Computed values

trigonal K3ClI2 (#164) | DFT-HSE06 | cell volume V (Z = 1): 244.3 Å³
trigonal Ni9Li24Ge2O25 (#162) | r2SCAN+U | unit-cell volume: 568.2 Å³ | number of atoms in the cell: 60
tetragonal ZnCN2 (zinc carbodiimide) (#119) | r2SCAN+rVV10 | unit cell volume (Z = 2): 102.4 Å³ | volume per atom: 12.80 Å³
cubic double perovskite MnSr2TeO6 | DFT-r2SCAN (remark: not the ground state) | cell volume V (40 atoms): 520.0 Å³
Cs3AgSe2 (R-3c) | r2SCAN+rVV10 | unit cell volume (hexagonal axes, 36 atoms): 1570 Å³ | volume per atom: 43.61 Å³
α-caesium perrhenate (#141) | optB86b-vdW | unit cell volume (Z = 4): 508.3 Å³ | volume per atom: 21.18 Å³
tetragonal scandium cobalt ruthenium boride (Sc2CoRu5B2) (#127) | DFT-r2SCAN | unit-cell volume (20 atoms): 257.2 Å³ | volume per atom: 12.86 Å³
rhombohedral Hg7WAs7P6 (#146) | r2SCAN+rVV10 | conventional cell volume (hexagonal axes): 1504 Å³ | number of atoms in the cell: 63
monoclinic tantalum tungsten silicide (Ta3WSi8) (#5) | PET-OMat-S (machine-learned potential) (remark: doubtful) | unit cell volume: 354.0 Å³ | number of atoms in the cell: 24 | volume per atom: 14.75 Å³
orthorhombic gallium aluminum sulfide (GaAlS3) (#36) | r2SCAN+rVV10 | unit-cell volume (Z = 4): 391.2 Å³
orthorhombic cesium copper bromide (CsCu2Br3) (#63) | DFT-PBEsol | volume of the unit cell (Z = 4): 694.1 Å³ | volume per atom: 28.92 Å³
CuAl2-type NiZr2 | HISS | cell volume (12 atoms): 220.4 Å³
hexagonal intermetallic Rh3Sn (#194) | DFT-r2SCAN | volume of the unit cell (8 atoms): 120.9 Å³
monoclinic Zr4Hf2C3N3 (#12) | DFT-PBE | unit cell volume (Z = 2): 298.9 Å³
triclinic In2PtGeS5 (#2) | r2SCAN+rVV10 | cell volume (18 atoms): 380.9 Å³ | volume per atom: 21.16 Å³
orthorhombic intermetallic Ni3Rh13 (#38) | DFT-r2SCAN | cell volume (32 atoms): 424.6 Å³ | volume per atom: 13.27 Å³